{"compound": "Y2Ag2Ga3", "space_group": "Cmcm, #63", "method": "r²SCAN", "distance to the convex hull [meV/atom]": 43, "cohesive energy per atom [eV/atom]": 3.75, "DOS at the Fermi level [per eV per atom]": 0.62, "unenhanced Sommerfeld coefficient γ [mJ/(mol K²)]": 10.22, "mass density [g/cc]": 6.98}
{"compound": "ScZrNiCu", "space_group": "F-43m, #216", "method": "r²SCAN", "distance to the convex hull [meV/atom]": 74, "cohesive energy per atom [eV/atom]": 4.85, "DOS at the Fermi level [per eV per atom]": 0.74, "unenhanced Sommerfeld coefficient γ [mJ/(mol K²)]": 6.96, "mass density [g/cc]": 6.49}
{"compound": "Eu3B8O16", "space_group": "P-1", "method": "r²SCAN", "distance to the convex hull [meV/atom]": 0.0, "cohesive energy per atom [eV/atom]": 6.64, "DOS at the Fermi level [per eV per atom]": 0.53, "unenhanced Sommerfeld coefficient γ [mJ/(mol K²)]": 33.8, "mass density [g/cc]": 5.27}
{"compound": "Zr3FeSi3", "space_group": "C2/m, #12", "method": "r²SCAN", "distance to the convex hull [meV/atom]": 9, "cohesive energy per atom [eV/atom]": 5.96, "DOS at the Fermi level [per eV per atom]": 0.42, "unenhanced Sommerfeld coefficient γ [mJ/(mol K²)]": 6.86, "mass density [g/cc]": 5.88}
{"compound": "LaIrZn11", "space_group": "C2/m, #12", "method": "r²SCAN", "distance to the convex hull [meV/atom]": 32, "cohesive energy per atom [eV/atom]": 2.36, "DOS at the Fermi level [per eV per atom]": 0.29, "unenhanced Sommerfeld coefficient γ [mJ/(mol K²)]": 9.0, "mass density [g/cc]": 8.51, "spin-orbit-corrected formation energy per atom [eV/atom]": -0.267}
{"compound": "Sr2Pd4ZnAs3", "space_group": "P-4m2, #115", "method": "r²SCAN", "distance to the convex hull [meV/atom]": 67, "cohesive energy per atom [eV/atom]": 3.82, "DOS at the Fermi level [per eV per atom]": 0.47, "unenhanced Sommerfeld coefficient γ [mJ/(mol K²)]": 11.2, "mass density [g/cc]": 7.52}
{"compound": "TiTaMoRh", "space_group": "F-43m, #216", "method": "r²SCAN", "distance to the convex hull [meV/atom]": 25, "cohesive energy per atom [eV/atom]": 6.43, "DOS at the Fermi level [per eV per atom]": 0.36, "unenhanced Sommerfeld coefficient γ [mJ/(mol K²)]": 3.40, "mass density [g/cc]": 11.37, "spin-orbit-corrected formation energy per atom [eV/atom]": -0.504}
{"compound": "YRh4Ga2Al", "space_group": "R-3m, #166", "method": "r²SCAN", "distance to the convex hull [meV/atom]": 41, "cohesive energy per atom [eV/atom]": 5.28, "DOS at the Fermi level [per eV per atom]": 0.24, "unenhanced Sommerfeld coefficient γ [mJ/(mol K²)]": 4.56, "mass density [g/cc]": 9.21}
{"compound": "TlAgUSe4", "space_group": "P-1, #2", "method": "r²SCAN+rVV10", "distance to the convex hull [meV/atom]": 72, "cohesive energy per atom [eV/atom]": 3.96, "DOS at the Fermi level [per eV per atom]": 0.16, "unenhanced Sommerfeld coefficient γ [mJ/(mol K²)]": 2.59, "mass density [g/cc]": 8.02, "spin-orbit-corrected formation energy per atom [eV/atom]": -0.756}
{"compound": "Ba6PdAg", "space_group": "R-3, #148", "method": "r²SCAN", "distance to the convex hull [meV/atom]": 16, "cohesive energy per atom [eV/atom]": 2.63, "DOS at the Fermi level [per eV per atom]": 0.85, "unenhanced Sommerfeld coefficient γ [mJ/(mol K²)]": 16.00, "mass density [g/cc]": 4.01}
{"compound": "LaRh4O8", "space_group": "R-3m, #166", "method": "r²SCAN", "distance to the convex hull [meV/atom]": 60, "cohesive energy per atom [eV/atom]": 5.15, "DOS at the Fermi level [per eV per atom]": 0.12, "unenhanced Sommerfeld coefficient γ [mJ/(mol K²)]": 3.8, "mass density [g/cc]": 6.32}
{"compound": "Eu5Pd2", "space_group": "C2/c", "method": "r²SCAN", "distance to the convex hull [meV/atom]": 0.0, "cohesive energy per atom [eV/atom]": 3.20, "DOS at the Fermi level [per eV per atom]": 0.81, "unenhanced Sommerfeld coefficient γ [mJ/(mol K²)]": 13.30, "mass density [g/cc]": 7.28}
{"compound": "ScZrZn2", "space_group": "Cmcm, #63", "method": "r²SCAN", "distance to the convex hull [meV/atom]": 16, "cohesive energy per atom [eV/atom]": 3.51, "DOS at the Fermi level [per eV per atom]": 0.63, "unenhanced Sommerfeld coefficient γ [mJ/(mol K²)]": 5.92, "mass density [g/cc]": 6.02}
{"compound": "LaMgNiSi2", "space_group": "I-4m2, #119", "method": "r²SCAN", "distance to the convex hull [meV/atom]": 78, "cohesive energy per atom [eV/atom]": 4.52, "DOS at the Fermi level [per eV per atom]": 0.30, "unenhanced Sommerfeld coefficient γ [mJ/(mol K²)]": 3.50, "mass density [g/cc]": 5.02}
{"compound": "Ni3Al15Ge4", "space_group": "Im-3m, #229", "method": "r²SCAN", "distance to the convex hull [meV/atom]": 15, "cohesive energy per atom [eV/atom]": 4.00, "DOS at the Fermi level [per eV per atom]": 0.22, "unenhanced Sommerfeld coefficient γ [mJ/(mol K²)]": 11.2, "mass density [g/cc]": 3.94}
{"compound": "ordered Sr0.75Ca0.25FeO3", "space_group": "Amm2, #38", "method": "r²SCAN+U", "distance to the convex hull [meV/atom]": 12, "DOS at the Fermi level [per eV per atom]": 0.12, "unenhanced Sommerfeld coefficient γ [mJ/(mol K²)]": 1.35, "mass density [g/cc]": 5.30}
{"compound": "Fe2Co3Ni", "space_group": "Cmmm", "method": "r²SCAN", "distance to the convex hull [meV/atom]": 55, "cohesive energy per atom [eV/atom]": 4.79, "DOS at the Fermi level [per eV per atom]": 0.60, "unenhanced Sommerfeld coefficient γ [mJ/(mol K²)]": 8.52, "mass density [g/cc]": 8.60}
{"compound": "Ti2MnIr", "space_group": "P4/mmm, #123", "method": "r²SCAN", "distance to the convex hull [meV/atom]": 37, "cohesive energy per atom [eV/atom]": 5.58, "DOS at the Fermi level [per eV per atom]": 0.20, "unenhanced Sommerfeld coefficient γ [mJ/(mol K²)]": 1.88, "mass density [g/cc]": 10.2, "spin-orbit-corrected formation energy per atom [eV/atom]": -0.646}
{"compound": "W5Mo7", "space_group": "C2/m, #12", "method": "r²SCAN", "distance to the convex hull [meV/atom]": 5, "cohesive energy per atom [eV/atom]": 6.61, "DOS at the Fermi level [per eV per atom]": 0.44, "unenhanced Sommerfeld coefficient γ [mJ/(mol K²)]": 12.4, "mass density [g/cc]": 13.98, "spin-orbit-corrected formation energy per atom [eV/atom]": 0.005}
{"compound": "ordered Zr0.5Ti0.5Pd", "space_group": "P21/m, #11", "method": "r²SCAN", "distance to the convex hull [meV/atom]": 53, "cohesive energy per atom [eV/atom]": 5.23, "DOS at the Fermi level [per eV per atom]": 0.76, "unenhanced Sommerfeld coefficient γ [mJ/(mol K²)]": 3.60, "mass density [g/cc]": 8.59}
{"compound": "Mg2AgZn3", "space_group": "R-3m", "method": "r²SCAN", "distance to the convex hull [meV/atom]": 0.0, "cohesive energy per atom [eV/atom]": 1.96, "DOS at the Fermi level [per eV per atom]": 0.23, "unenhanced Sommerfeld coefficient γ [mJ/(mol K²)]": 3.24, "mass density [g/cc]": 5.86}
{"compound": "BaAu2Zn2", "space_group": "P4/nmm, #129", "method": "r²SCAN", "distance to the convex hull [meV/atom]": 14, "cohesive energy per atom [eV/atom]": 2.91, "DOS at the Fermi level [per eV per atom]": 0.39, "unenhanced Sommerfeld coefficient γ [mJ/(mol K²)]": 4.65, "mass density [g/cc]": 9.69, "spin-orbit-corrected formation energy per atom [eV/atom]": -0.551}
{"compound": "Sc2CoPdGa4", "space_group": "Amm2, #38", "method": "r²SCAN", "distance to the convex hull [meV/atom]": 33, "cohesive energy per atom [eV/atom]": 4.17, "DOS at the Fermi level [per eV per atom]": 0.47, "unenhanced Sommerfeld coefficient γ [mJ/(mol K²)]": 8.88, "mass density [g/cc]": 6.88}
{"compound": "Ta3WMo", "space_group": "C2/m, #12", "method": "r²SCAN", "distance to the convex hull [meV/atom]": 0.0, "cohesive energy per atom [eV/atom]": 7.63, "DOS at the Fermi level [per eV per atom]": 0.76, "unenhanced Sommerfeld coefficient γ [mJ/(mol K²)]": 8.90, "mass density [g/cc]": 16.07, "spin-orbit-corrected formation energy per atom [eV/atom]": -0.141}